DFT results

trigonal Li2SrTe2 (space group P-3m1) | r2SCAN meta-GGA | D_calc 4.099 g/cm³ | average nearest-neighbor distance 2.909 Å | lattice constant a 4.658 Å | c lattice constant 7.690 Å | ⟨d_NN⟩ (Te site, 4-fold coordination) 2.835 Å
triclinic CuWO4 (space group P-1) | r²SCAN+U | D_calc 7.73 g/cm³ | energy above the lowest-energy combination of other phases -7 meV atom⁻¹ [experimental value: density = 7.5 g/cm³ (298 K)]
tetragonal FeNbO4 (space group I41md) | r²SCAN+U | D_calc 5.28 g/cm³ | energy above the lowest-energy combination of other phases 32 meV atom⁻¹
hexagonal FrNbTe3 (space group P63mc) | r²SCAN+rVV10 | D_calc 6.34 g/cm³
rhombohedral CaNiAl4Ge2 (space group R-3m) | r2SCAN meta-GGA | D_calc 3.86 g/cm³ | energy above the lowest-energy combination of other phases 32 meV atom⁻¹ | D(E_F) 0.38 per eV per atom
hexagonal NbWFe4 (space group P63mc) | r2SCAN meta-GGA | D_calc 10.36 g/cm³ | energy above the lowest-energy combination of other phases 82 meV atom⁻¹ | cohesion energy 5.45 eV/atom | D(E_F) 0.61 per eV per atom
monoclinic RhSiSb (space group P21) | r²SCAN+rVV10 | D_calc 7.23 g/cm³ | energy above the lowest-energy combination of other phases 118 meV atom⁻¹ | cohesion energy 4.94 eV/atom | D(E_F) 0.18 per eV per atom
orthorhombic Cu2Ge2Te3 (space group Imm2) | r²SCAN+rVV10 | D_calc 6.01 g/cm³ | energy above the lowest-energy combination of other phases 36 meV atom⁻¹ | cohesion energy 3.47 eV/atom | D(E_F) 0.14 per eV per atom